1. BiMg2O6As [Cmcm, orthorhombic], negative charge carriers (e⁻): r2SCAN + SOC Seebeck coefficient at 900 K and a carrier concentration of 1e+18 cm⁻³ -694 μV K⁻¹, Seebeck coefficient at 900 K and a carrier concentration of 1e+19 cm⁻³ -496 μV K⁻¹, Seebeck coefficient at 900 K and a carrier concentration of 1e+20 cm⁻³ -298 μV K⁻¹, Seebeck coefficient at 900 K and a carrier concentration of 1e+21 cm⁻³ -100 μV K⁻¹
2. Dion–Jacobson Nb3Ba2CsO10, positive charge carriers (holes): r2SCAN + SOC Seebeck coefficient at 900 K and a carrier concentration of 1e+18 cm⁻³ 777 μV K⁻¹, Seebeck coefficient at 900 K and a carrier concentration of 1e+19 cm⁻³ 578 μV K⁻¹, Seebeck coefficient at 900 K and a carrier concentration of 1e+20 cm⁻³ 382 μV K⁻¹, Seebeck coefficient at 900 K and a carrier concentration of 1e+21 cm⁻³ 195 μV K⁻¹
3. α-strontium uranate, negative charge carriers (e⁻): HSE06 + SOC (remark: The electrons are so heavy that they may hop rather than move in bands, which the calculation assumes) Seebeck coefficient at 900 K and a carrier concentration of 1e+18 cm⁻³ -872 μV K⁻¹, Seebeck coefficient at 900 K and a carrier concentration of 1e+19 cm⁻³ -673 μV K⁻¹, Seebeck coefficient at 900 K and a carrier concentration of 1e+20 cm⁻³ -475 μV K⁻¹, Seebeck coefficient at 900 K and a carrier concentration of 1e+21 cm⁻³ -274 μV K⁻¹
4. strontium platinum oxide (Sr2PtO3) [Immm, orthorhombic], negative charge carriers (e⁻): r2SCAN + SOC (remark: The undoped crystal's own electrons and holes change the coefficient by 10 μV/K or more up to 10¹⁸ per cm³ at 600 K and up to 10¹⁹ at 900 K, and the second set's often at heavier doping and lower temperature too. Those values hang on the gap, and on giving electrons and holes the same relaxation time. r2SCAN usually makes a gap too narrow. HSE06 gives these bands a gap of 1.98 eV) Seebeck coefficient at 900 K and a carrier concentration of 1e+18 cm⁻³ -262 μV K⁻¹, Seebeck coefficient at 900 K and a carrier concentration of 1e+19 cm⁻³ -323 μV K⁻¹, Seebeck coefficient at 900 K and a carrier concentration of 1e+20 cm⁻³ -308 μV K⁻¹, Seebeck coefficient at 900 K and a carrier concentration of 1e+21 cm⁻³ -118 μV K⁻¹
5. erbium palladium phosphide (ErPdP) [Pnma, orthorhombic], positive charge carriers (holes): r2SCAN + SOC (remark: The undoped crystal's own electrons and holes change the coefficient by 10 μV/K or more up to 10¹⁹ per cm³ at 300 K, up to 10²⁰ at 600 K and up to 10²⁰ at 900 K, and the second set's often at heavier doping and lower temperature too. Those values, of which some even have their sign reversed, hang on the overlap, and on giving electrons and holes the same relaxation time. r2SCAN can close a real gap. In the DFT code and without spin-orbit coupling, HSE06 gives these bands no gap) Seebeck coefficient at 900 K and a carrier concentration of 1e+18 cm⁻³ -33 μV K⁻¹, Seebeck coefficient at 900 K and a carrier concentration of 1e+19 cm⁻³ -28 μV K⁻¹, Seebeck coefficient at 900 K and a carrier concentration of 1e+20 cm⁻³ 21 μV K⁻¹, Seebeck coefficient at 900 K and a carrier concentration of 1e+21 cm⁻³ 46 μV K⁻¹
6. Ag2HgGeTe2S2 [Fmm2], electrons: r2SCAN + SOC (remark: The undoped crystal's own electrons and holes change the coefficient by 10 μV/K or more up to 10¹⁸ per cm³ at 300 K, up to 10¹⁹ at 600 K and up to 10²⁰ at 900 K, and the second set's often at heavier doping and lower temperature too. Those values hang on the overlap, and on giving electrons and holes the same relaxation time. r2SCAN can close a real gap. HSE06 gives these bands a gap of 0.43 eV) Seebeck coefficient at 900 K and a carrier concentration of 1e+18 cm⁻³ -50 μV K⁻¹, Seebeck coefficient at 900 K and a carrier concentration of 1e+19 cm⁻³ -69 μV K⁻¹, Seebeck coefficient at 900 K and a carrier concentration of 1e+20 cm⁻³ -126 μV K⁻¹
7. barium copper thorium sulfide (Ba2Cu2ThS5) [C2/m, monoclinic], negative charge carriers (e⁻): HSE06 + SOC Seebeck coefficient at 900 K and a carrier concentration of 1e+18 cm⁻³ -579 μV K⁻¹, Seebeck coefficient at 900 K and a carrier concentration of 1e+19 cm⁻³ -382 μV K⁻¹, Seebeck coefficient at 900 K and a carrier concentration of 1e+20 cm⁻³ -194 μV K⁻¹, Seebeck coefficient at 900 K and a carrier concentration of 1e+21 cm⁻³ -49 μV K⁻¹
8. Sc4In2O9 [P-3c1], holes: HSE06 + SOC Seebeck coefficient at 900 K and a carrier concentration of 1e+18 cm⁻³ 852 μV K⁻¹, Seebeck coefficient at 900 K and a carrier concentration of 1e+19 cm⁻³ 654 μV K⁻¹, Seebeck coefficient at 900 K and a carrier concentration of 1e+20 cm⁻³ 456 μV K⁻¹, Seebeck coefficient at 900 K and a carrier concentration of 1e+21 cm⁻³ 259 μV K⁻¹
9. lanthanum oxycarbonate [Ama2, orthorhombic], negative charge carriers (e⁻): r2SCAN + SOC Seebeck coefficient at 900 K and a carrier concentration of 1e+18 cm⁻³ -735 μV K⁻¹, Seebeck coefficient at 900 K and a carrier concentration of 1e+19 cm⁻³ -537 μV K⁻¹, Seebeck coefficient at 900 K and a carrier concentration of 1e+20 cm⁻³ -339 μV K⁻¹, Seebeck coefficient at 900 K and a carrier concentration of 1e+21 cm⁻³ -146 μV K⁻¹
10. potassium metatitanate [Cmcm, orthorhombic], negative charge carriers (e⁻): r2SCAN + SOC Seebeck coefficient at 900 K and a carrier concentration of 1e+18 cm⁻³ -756 μV K⁻¹, Seebeck coefficient at 900 K and a carrier concentration of 1e+19 cm⁻³ -558 μV K⁻¹, Seebeck coefficient at 900 K and a carrier concentration of 1e+20 cm⁻³ -360 μV K⁻¹, Seebeck coefficient at 900 K and a carrier concentration of 1e+21 cm⁻³ -167 μV K⁻¹
11. SnGeP2O8 [C2/m, monoclinic], positive charge carriers (holes): HSE06 + SOC Seebeck coefficient at 900 K and a carrier concentration of 1e+18 cm⁻³ 803 μV K⁻¹, Seebeck coefficient at 900 K and a carrier concentration of 1e+19 cm⁻³ 605 μV K⁻¹, Seebeck coefficient at 900 K and a carrier concentration of 1e+20 cm⁻³ 406 μV K⁻¹, Seebeck coefficient at 900 K and a carrier concentration of 1e+21 cm⁻³ 209 μV K⁻¹
12. bismuth indium tin selenide (Bi3InSn2Se8) [C2/m, monoclinic], positive charge carriers (holes): r2SCAN + SOC (remark: The undoped crystal's own electrons and holes change the coefficient by 10 μV/K or more up to 10²⁰ per cm³ at 300 K, up to 10²⁰ at 600 K and up to 10²¹ at 900 K, and the second set's often at heavier doping and lower temperature too. Those values, of which some even have their sign reversed, hang on the gap, and on giving electrons and holes the same relaxation time. r2SCAN usually makes a gap too narrow. HSE06 gives these bands a gap of 0.08 eV) Seebeck coefficient at 900 K and a carrier concentration of 1e+18 cm⁻³ -55 μV K⁻¹, Seebeck coefficient at 900 K and a carrier concentration of 1e+21 cm⁻³ 124 μV K⁻¹